Simulation summary

formula & space group & theory & result \\
\hline
tetragonal CaGeAs & #129 & r2SCAN & states at the Fermi level per eV per atom of its element (Ca 3d) 0.11; states at the Fermi level per eV per atom of its element (Ge 4s) 0.044; states at the Fermi level per eV per atom of its element (Ge 4p) 0.32; states at the Fermi level per eV per atom of its element (As 4s) 0.003; states at the Fermi level per eV per atom of its element (As 4p) 0.28 \\
rhombohedral Th$_{2}$Al$_{2}$Se & #166 & r²SCAN+rVV10 & states at the Fermi level per eV per atom of its element (Th 6d) 0.53; states at the Fermi level per eV per atom of its element (Th 5f) 0.26; states at the Fermi level per eV per atom of its element (Al 3p) 0.12; states at the Fermi level per eV per atom of its element (Se 4p) 0.055 \\
monoclinic SnGe$_{4}$Se$_{5}$ & #12 & r2SCAN & states at the Fermi level per eV per atom of its element (Sn 5s) 0.00; states at the Fermi level per eV per atom of its element (Sn 5p) 0.003; states at the Fermi level per eV per atom of its element (Ge 4s) 0.00; states at the Fermi level per eV per atom of its element (Ge 4p) 0.002; states at the Fermi level per eV per atom of its element (Se 4p) 0.001 \\
Ti5Pt4Ga & P4/mmm & r2SCAN & states at the Fermi level per eV per atom of its element (Ti 3d) 0.77; states at the Fermi level per eV per atom of its element (Pt 5d) 0.21; states at the Fermi level per eV per atom of its element (Ga 4s) 0.024; states at the Fermi level per eV per atom of its element (Ga 4p) 0.12 \\